{"formula": "Zn2OS", "sg": "I-42d", "case": "S-on-Zn antisite (SZn)", "xc": "r2SCAN with HSE06 band edges", "remark": "further charges may be stable", "E_ZPL (electron capture, initial charge +2) [eV]": 1.50, "lattice relaxation energy for electron capture by the +2 charge state [eV]": 1.48, "⟨ħω⟩ (e⁻ capture, initial q = +2) [meV]": 28, "lower bound on the HR factor for electron capture at charge +2": 52.7, "classical electron capture barrier for charge state +2 [eV]": 0.00}
{"formula": "Y3ONS2", "sg": "C2/m", "case": "S-on-O antisite (SO)", "xc": "r2SCAN with HSE06 band edges", "E_ZPL (electron capture, initial charge +1) [eV]": 2.60, "lattice relaxation energy for electron capture by the +1 charge state [eV]": 0.44, "⟨ħω⟩ (e⁻ capture, initial q = +1) [meV]": 45, "lower bound on the HR factor for electron capture at charge +1": 9.7, "classical electron capture barrier for charge state +1 [eV]": 2.64, "vertical emission energy for radiative electron capture by the +1 state [eV]": 2.16}
{"formula": "YSc5N6", "sg": "C2/m", "case": "Y vacancy (VY)", "xc": "r2SCAN with HSE06 band edges", "ZPL for capture of a valence-band hole (initial charge state +2) [eV]": 0.56, "relaxation energy E_rel (hole capture, initial charge +2) [eV]": 0.85, "average phonon energy for hole capture in charge state +2 [meV]": 43, "lower bound on the HR factor for hole capture at charge +2": 19.7, "classical hole capture barrier from the configuration coordinate diagram (initial charge +2) [eV]": 0.02}
{"formula": "2H-MoS2", "sg": "P63/mmc", "case": "substitutional Ru impurity at the Mo site (RuMo)", "xc": "r2SCAN+rVV10 with HSE06 band edges", "E_ZPL (electron capture, initial charge +1) [eV]": 0.93, "lattice relaxation energy for electron capture by the +1 charge state [eV]": 0.15, "⟨ħω⟩ (e⁻ capture, initial q = +1) [meV]": 24, "lower bound on the HR factor for electron capture at charge +1": 6.1, "classical electron capture barrier for charge state +1 [eV]": 1.05, "vertical emission energy for radiative electron capture by the +1 state [eV]": 0.78}
{"formula": "olivine-type Ca2SiS4", "case": "Si vacancy (VSi)", "xc": "r2SCAN with HSE06 band edges", "remark": "further charges may be stable", "ZPL for capture of a valence-band hole (initial charge state -2) [eV]": 2.52, "relaxation energy E_rel (hole capture, initial charge -2) [eV]": 0.94, "average phonon energy for hole capture in charge state -2 [meV]": 20, "lower bound on the HR factor for hole capture at charge -2": 47.0, "classical hole capture barrier from the configuration coordinate diagram (initial charge -2) [eV]": 0.67, "emission maximum assuming radiative hole capture by a center of charge -2 [eV]": 1.59}
{"formula": "Li2CN2", "sg": "I4/mmm", "case": "substitutional Ca impurity at the Li site (CaLi)", "xc": "r2SCAN with HSE06 band edges", "ZPL for capture of a valence-band hole (initial charge state 0) [eV]": 4.06, "relaxation energy E_rel (hole capture, initial charge 0) [eV]": 0.82, "average phonon energy for hole capture in charge state 0 [meV]": 73, "emission maximum assuming radiative hole capture by a center of charge 0 [eV]": 3.24}
{"formula": "3C-SiC", "sg": "F-43m", "case": "substitutional Mn impurity at the Si site (MnSi)", "xc": "HSE", "ZPL for capture of a valence-band hole (initial charge state 0) [eV]": 1.16, "relaxation energy E_rel (hole capture, initial charge 0) [eV]": 0.33, "average phonon energy for hole capture in charge state 0 [meV]": 80, "lower bound on the HR factor for hole capture at charge 0": 4.1, "classical hole capture barrier from the configuration coordinate diagram (initial charge 0) [eV]": 0.53, "emission maximum assuming radiative hole capture by a center of charge 0 [eV]": 0.83}
{"formula": "Si", "case": "As in an interstitial position (As_{i})", "xc": "r2SCAN with HSE06 band edges", "E_ZPL (electron capture, initial charge +1) [eV]": 0.67, "lattice relaxation energy for electron capture by the +1 charge state [eV]": 0.17, "⟨ħω⟩ (e⁻ capture, initial q = +1) [meV]": 29, "lower bound on the HR factor for electron capture at charge +1": 5.8, "classical electron capture barrier for charge state +1 [eV]": 0.37, "vertical emission energy for radiative electron capture by the +1 state [eV]": 0.50}
{"formula": "ordered Cd0.125Zn0.875Se", "sg": "F-43m", "case": "Cd vacancy (VCd)", "xc": "r2SCAN with HSE06 band edges", "remark": "further charges may be stable", "E_ZPL (electron capture, initial charge -1) [eV]": 1.24, "lattice relaxation energy for electron capture by the -1 charge state [eV]": 0.36, "⟨ħω⟩ (e⁻ capture, initial q = -1) [meV]": 18, "lower bound on the HR factor for electron capture at charge -1": 19.4, "classical electron capture barrier for charge state -1 [eV]": 0.54, "vertical emission energy for radiative electron capture by the -1 state [eV]": 0.88}
{"formula": "ReO3-type UO3", "case": "U vacancy (VU)", "xc": "r2SCAN with HSE06 band edges", "remark": "The perfect crystal gains by a distortion that a defect or a carrier set off in another calculation, so it is probably unstable at 0 K, and these numbers are for the undistorted form", "ZPL for capture of a valence-band hole (initial charge state -3) [eV]": 1.99, "relaxation energy E_rel (hole capture, initial charge -3) [eV]": 0.93, "classical hole capture barrier from the configuration coordinate diagram (initial charge -3) [eV]": 0.30, "emission maximum assuming radiative hole capture by a center of charge -3 [eV]": 1.05}
{"formula": "SrSiO3", "sg": "Pm-3m", "case": "Co on Sr's site", "xc": "r2SCAN with HSE06 band edges", "remark": "further charges may be stable", "E_ZPL (electron capture, initial charge +1) [eV]": 3.66, "lattice relaxation energy for electron capture by the +1 charge state [eV]": 1.70, "⟨ħω⟩ (e⁻ capture, initial q = +1) [meV]": 71, "lower bound on the HR factor for electron capture at charge +1": 23.9, "vertical emission energy for radiative electron capture by the +1 state [eV]": 1.96}
{"formula": "CaBiO(CO3)F", "sg": "Pcca", "case": "O vacancy (VO), crystallographic site 4d, (x, y, z) = (0.25, 0, 0.0)", "xc": "r2SCAN with HSE06 band edges", "remark": "further charges may be stable; The perfect crystal gains by a distortion that a defect or a carrier set off in another calculation, so it is probably unstable at 0 K, and these numbers are for the undistorted form", "ZPL for capture of a valence-band hole (initial charge state 0) [eV]": 2.56, "relaxation energy E_rel (hole capture, initial charge 0) [eV]": 1.39, "average phonon energy for hole capture in charge state 0 [meV]": 37, "classical hole capture barrier from the configuration coordinate diagram (initial charge 0) [eV]": 0.25, "emission maximum assuming radiative hole capture by a center of charge 0 [eV]": 1.17, "photoluminescence linewidth at 300 K for recombination of a valence-band hole with the defect in charge state 0 [eV]": 0.68}
{"formula": "3R-WSe2", "case": "substitutional Ni impurity at the W site (NiW)", "xc": "r2SCAN+rVV10 with HSE06 band edges", "E_ZPL (electron capture, initial charge 0) [eV]": 0.89, "lattice relaxation energy for electron capture by the 0 charge state [eV]": 0.03, "vertical emission energy for radiative electron capture by the 0 state [eV]": 0.86, "photoluminescence linewidth at 300 K for recombination of a conduction-band electron with the defect in charge state 0 [eV]": 0.10}
{"formula": "Li2Mg2(SO4)3", "sg": "Pbcn", "case": "substitutional N impurity at the O site (NO), Wyckoff position 8d at (0.18, 0.17, 0.74)", "xc": "r2SCAN with HSE06 band edges", "E_ZPL (electron capture, initial charge 0) [eV]": 4.72, "lattice relaxation energy for electron capture by the 0 charge state [eV]": 1.61, "⟨ħω⟩ (e⁻ capture, initial q = 0) [meV]": 96, "lower bound on the HR factor for electron capture at charge 0": 16.7, "classical electron capture barrier for charge state 0 [eV]": 1.50, "vertical emission energy for radiative electron capture by the 0 state [eV]": 3.11}
{"formula": "FeSi2", "sg": "Cmce", "case": "Al on Si's site, site 16g at 0.13 0.04 0.73", "xc": "r2SCAN with HSE06 band edges", "E_ZPL (electron capture, initial charge 0) [eV]": 1.35, "lattice relaxation energy for electron capture by the 0 charge state [eV]": 0.19, "⟨ħω⟩ (e⁻ capture, initial q = 0) [meV]": 48, "lower bound on the HR factor for electron capture at charge 0": 4.0, "classical electron capture barrier for charge state 0 [eV]": 1.73, "vertical emission energy for radiative electron capture by the 0 state [eV]": 1.16}
{"formula": "Ge3O4", "sg": "P42/mbc", "case": "interstitial H", "xc": "r2SCAN with HSE06 band edges", "E_ZPL (electron capture, initial charge 0) [eV]": 1.66, "lattice relaxation energy for electron capture by the 0 charge state [eV]": 0.96, "⟨ħω⟩ (e⁻ capture, initial q = 0) [meV]": 66, "lower bound on the HR factor for electron capture at charge 0": 14.6, "classical electron capture barrier for charge state 0 [eV]": 0.13, "vertical emission energy for radiative electron capture by the 0 state [eV]": 0.70}
{"formula": "CaGa2S4", "sg": "Fddd", "case": "S vacancy, site 32h at 0.0 0.25 0.67", "xc": "r2SCAN with HSE06 band edges", "remark": "further charges may be stable", "ZPL for capture of a valence-band hole (initial charge state +1) [eV]": 2.02, "relaxation energy E_rel (hole capture, initial charge +1) [eV]": 1.56, "average phonon energy for hole capture in charge state +1 [meV]": 19, "lower bound on the HR factor for hole capture at charge +1": 82.6, "classical hole capture barrier from the configuration coordinate diagram (initial charge +1) [eV]": 0.03}
{"formula": "CaGeO3 wollastonite", "sg": "P-1", "case": "N on O's site, site 2i at 0.26 0.32 0.27", "xc": "r2SCAN with HSE06 band edges", "ZPL for capture of a valence-band hole (initial charge state -1) [eV]": 2.82, "relaxation energy E_rel (hole capture, initial charge -1) [eV]": 1.14, "average phonon energy for hole capture in charge state -1 [meV]": 59, "lower bound on the HR factor for hole capture at charge -1": 19.4, "classical hole capture barrier from the configuration coordinate diagram (initial charge -1) [eV]": 0.61, "emission maximum assuming radiative hole capture by a center of charge -1 [eV]": 1.68}
{"formula": "ordered BeTe0.5Se0.5", "sg": "I-42d", "case": "Se vacancy (VSe)", "xc": "r2SCAN with HSE06 band edges", "E_ZPL (electron capture, initial charge +1) [eV]": 1.52, "lattice relaxation energy for electron capture by the +1 charge state [eV]": 0.62, "⟨ħω⟩ (e⁻ capture, initial q = +1) [meV]": 28, "lower bound on the HR factor for electron capture at charge +1": 22.3, "classical electron capture barrier for charge state +1 [eV]": 0.33, "vertical emission energy for radiative electron capture by the +1 state [eV]": 0.90}
{"formula": "AgIn2SbTe2", "sg": "Cmc21", "case": "C on Sb's site", "xc": "r2SCAN+rVV10 with HSE06 band edges", "E_ZPL (electron capture, initial charge 0) [eV]": 0.28, "lattice relaxation energy for electron capture by the 0 charge state [eV]": 0.07, "vertical emission energy for radiative electron capture by the 0 state [eV]": 0.21, "photoluminescence linewidth at 300 K for recombination of a conduction-band electron with the defect in charge state 0 [eV]": 0.14}
{"formula": "SrAu2S2", "sg": "I41/amd", "case": "F on S's site", "xc": "r2SCAN+rVV10 with HSE06 band edges", "E_ZPL (electron capture, initial charge +1) [eV]": 1.37, "lattice relaxation energy for electron capture by the +1 charge state [eV]": 0.82, "⟨ħω⟩ (e⁻ capture, initial q = +1) [meV]": 21, "classical electron capture barrier for charge state +1 [eV]": 0.09, "vertical emission energy for radiative electron capture by the +1 state [eV]": 0.55, "photoluminescence linewidth at 300 K for recombination of a conduction-band electron with the defect in charge state +1 [eV]": 0.50}
{"formula": "SrYF5", "sg": "C2/c", "case": "substitutional Mg impurity at the Y site (MgY)", "xc": "r2SCAN with HSE06 band edges", "remark": "further charges may be stable", "E_ZPL (electron capture, initial charge 0) [eV]": 7.72, "lattice relaxation energy for electron capture by the 0 charge state [eV]": 2.68, "⟨ħω⟩ (e⁻ capture, initial q = 0) [meV]": 52, "lower bound on the HR factor for electron capture at charge 0": 51.8, "classical electron capture barrier for charge state 0 [eV]": 2.37, "vertical emission energy for radiative electron capture by the 0 state [eV]": 5.04}
{"formula": "Ba2CaPd3O6", "sg": "Fmmm", "case": "substitutional Sm impurity at the Ca site (SmCa)", "xc": "r2SCAN with HSE06 band edges", "remark": "further charges may be stable", "ZPL for capture of a valence-band hole (initial charge state 0) [eV]": 1.97}
{"formula": "HgZnSe2", "sg": "Pna21", "case": "interstitial Se", "xc": "r2SCAN+rVV10 with HSE06 band edges", "E_ZPL (electron capture, initial charge +1) [eV]": 0.73, "lattice relaxation energy for electron capture by the +1 charge state [eV]": 0.34, "⟨ħω⟩ (e⁻ capture, initial q = +1) [meV]": 16, "lower bound on the HR factor for electron capture at charge +1": 21.4, "classical electron capture barrier for charge state +1 [eV]": 0.11, "vertical emission energy for radiative electron capture by the +1 state [eV]": 0.39}
{"formula": "BaCa2(CO3)2F2", "sg": "Cmcm", "case": "O on F's site", "xc": "r2SCAN with HSE06 band edges", "E_ZPL (electron capture, initial charge 0) [eV]": 4.41, "lattice relaxation energy for electron capture by the 0 charge state [eV]": 1.66, "⟨ħω⟩ (e⁻ capture, initial q = 0) [meV]": 44, "lower bound on the HR factor for electron capture at charge 0": 37.6, "vertical emission energy for radiative electron capture by the 0 state [eV]": 2.76}
{"formula": "ZrO2", "sg": "Pca21", "case": "As on Zr's site", "xc": "r2SCAN with HSE06 band edges", "ZPL for capture of a valence-band hole (initial charge state 0) [eV]": 2.86, "relaxation energy E_rel (hole capture, initial charge 0) [eV]": 1.69, "average phonon energy for hole capture in charge state 0 [meV]": 42, "lower bound on the HR factor for hole capture at charge 0": 40.1, "classical hole capture barrier from the configuration coordinate diagram (initial charge 0) [eV]": 0.20, "emission maximum assuming radiative hole capture by a center of charge 0 [eV]": 1.17}
{"formula": "MgO", "sg": "Fm-3m", "case": "interstitial Ni", "xc": "r2SCAN with HSE06 band edges", "remark": "further charges may be stable", "ZPL for capture of a valence-band hole (initial charge state 0) [eV]": 4.04, "relaxation energy E_rel (hole capture, initial charge 0) [eV]": 1.55, "average phonon energy for hole capture in charge state 0 [meV]": 64, "lower bound on the HR factor for hole capture at charge 0": 24.3, "classical hole capture barrier from the configuration coordinate diagram (initial charge 0) [eV]": 1.00, "emission maximum assuming radiative hole capture by a center of charge 0 [eV]": 2.49}
{"formula": "CsLiHgS2", "sg": "Cmme", "case": "S self-interstitial (S_{i})", "xc": "r2SCAN+rVV10 with HSE06 band edges", "ZPL for capture of a valence-band hole (initial charge state -2) [eV]": 2.58, "relaxation energy E_rel (hole capture, initial charge -2) [eV]": 0.84, "emission maximum assuming radiative hole capture by a center of charge -2 [eV]": 1.74, "photoluminescence linewidth at 300 K for recombination of a valence-band hole with the defect in charge state -2 [eV]": 0.51}
{"formula": "chalcopyrite-type CuPN2", "case": "substitutional Mn impurity at the Cu site (MnCu)", "xc": "r2SCAN with HSE06 band edges", "ZPL for capture of a valence-band hole (initial charge state 0) [eV]": 2.97, "relaxation energy E_rel (hole capture, initial charge 0) [eV]": 0.51, "average phonon energy for hole capture in charge state 0 [meV]": 76, "emission maximum assuming radiative hole capture by a center of charge 0 [eV]": 2.46}
{"formula": "Na3AsS3", "sg": "P213", "case": "substitutional Mg impurity at the Na site (MgNa), Wyckoff position 4a (0.82, 0.82, 0.82)", "xc": "r2SCAN with HSE06 band edges", "remark": "further charges may be stable", "ZPL for capture of a valence-band hole (initial charge state -1) [eV]": 2.21, "relaxation energy E_rel (hole capture, initial charge -1) [eV]": 0.69, "average phonon energy for hole capture in charge state -1 [meV]": 25, "lower bound on the HR factor for hole capture at charge -1": 27.8, "classical hole capture barrier from the configuration coordinate diagram (initial charge -1) [eV]": 0.83, "emission maximum assuming radiative hole capture by a center of charge -1 [eV]": 1.52}
{"formula": "AlN", "case": "substitutional Mo impurity at the Al site (MoAl)", "xc": "r2SCAN with HSE06 band edges", "E_ZPL (electron capture, initial charge +2) [eV]": 3.78, "lattice relaxation energy for electron capture by the +2 charge state [eV]": 0.76, "⟨ħω⟩ (e⁻ capture, initial q = +2) [meV]": 97, "lower bound on the HR factor for electron capture at charge +2": 7.9, "classical electron capture barrier for charge state +2 [eV]": 2.98, "vertical emission energy for radiative electron capture by the +2 state [eV]": 3.02}
{"formula": "YScO3", "sg": "P63cm", "case": "Y vacancy (VY), 4b site (1/3, 2/3, 0.04)", "xc": "r2SCAN with HSE06 band edges", "E_ZPL (electron capture, initial charge -2) [eV]": 3.12, "lattice relaxation energy for electron capture by the -2 charge state [eV]": 1.21, "⟨ħω⟩ (e⁻ capture, initial q = -2) [meV]": 54, "lower bound on the HR factor for electron capture at charge -2": 22.3, "classical electron capture barrier for charge state -2 [eV]": 0.76, "vertical emission energy for radiative electron capture by the -2 state [eV]": 1.91}